First-principles data

r2SCAN run on AsInS₂Te (Imm2, No. 44) finished: volume of the unit cell = 606.2 Å³, number of formula units Z = 4
HSE06 run on zinc chromium oxide Zn₃Cr₃O₈ (R-3m, No. 166) finished: unit cell volume (hexagonal axes, Z = 3) = 435.5 Å³
PET-OMAD-S (machine-learned potential) run on hafnium zirconium oxide Hf₃ZrO₈ (Amm2, No. 38) finished: conventional cell volume (24 atoms) = 262.1 Å³
r²SCAN+U+rVV10 run on RbCuCrCl6 (C2) finished: conventional cell volume (18 atoms) = 482.6 Å³
MACE-MPA-0 (machine-learned potential) run on Ti₃Pd₃Si₂Ge (P-6, No. 174) finished: unit cell volume = 136.3 Å³, number of formula units Z = 1, volume per atom = 15.14 Å³
optB88-vdW run on ScGaN2 (R-3m) finished: unit cell volume (hexagonal axes) = 128.4 Å³, number of formula units Z = 3, volume per atom = 10.70 Å³
GFN1-xTB (tight binding) run on Ag₅FCl₄ (I4/mmm, No. 139) finished: unit cell volume = 438.9 Å³, number of formula units Z = 2
HSE06 run on intermetallic PdNiSn (P4/nmm, No. 129) finished: conventional cell volume = 94.64 Å³, number of atoms in the cell = 6, volume per atom = 15.77 Å³
r²SCAN+rVV10 run on intermetallic LiZrCoPb (P4/nmm, No. 129) finished: unit cell volume (Z = 2) = 133.3 Å³
PBE run on intermetallic Li₂AgIn (F-43m, No. 216) finished: unit cell volume = 283.8 Å³, number of formula units Z = 4
r²SCAN+rVV10 run on intermetallic La₅CuBi₃ (P6₃/mcm, No. 193) finished: unit cell volume = 559.6 Å³, number of formula units Z = 2
PBE run on KIr2B2 (I4/mmm) finished: conventional cell volume (Z = 2) = 187.0 Å³
LDA run on AlB2-type MnB2 (P6/mmm) finished: volume of the unit cell (Z = 1) = 21.62 Å³
PBE run on half-Heusler ZrCoAs finished: unit cell volume = 199.1 Å³, number of atoms in the cell = 12
PBEsol run on HfZr7N8 (C2/m) finished: volume of the unit cell = 376.0 Å³, number of formula units Z = 2
MACE-MPA-0 (machine-learned potential) run on PdCrO4 (I41md) finished: cell volume V = 254.4 Å³, number of formula units Z = 4, volume per atom = 10.60 Å³
r²SCAN0 run on layered perovskite Sr₂RuO₄ finished: unit cell volume = 189.1 Å³, number of atoms in the cell = 14
r2SCAN run on Sr₂TeF₂ (I4/mmm, No. 139) finished: conventional cell volume (Z = 2) = 228.2 Å³, volume per atom = 22.82 Å³
LDA run on sodium tantalum sulfide NaTaS₃ (Amm2, No. 38) finished: unit cell volume (Z = 2) = 212.1 Å³
PET-MAD-S 1.6 (machine-learned potential) run on Ti₅SiN₈ (R-3m, No. 166) finished: volume of the conventional unit cell (hexagonal axes) = 439.1 Å³, number of formula units Z = 3
PBEsol run on sodium cadmium selenide Na₂CdSe₂ (P3m1, No. 156) finished: conventional cell volume = 123.0 Å³, number of formula units Z = 1
rSCAN run on lithium manganese arsenide LiMnAs (P4/nmm, No. 129) finished: unit-cell volume = 108.3 Å³, number of formula units Z = 2
HSE06+D3 run on TeS₂ (C2, No. 5) finished: conventional cell volume (Z = 2) = 177.2 Å³, volume per atom = 29.54 Å³
PET-OMat-S (machine-learned potential) run on intermetallic K₂PbSnBi₂ (P3m1, No. 156) finished: unit cell volume = 246.3 Å³, number of atoms in the cell = 6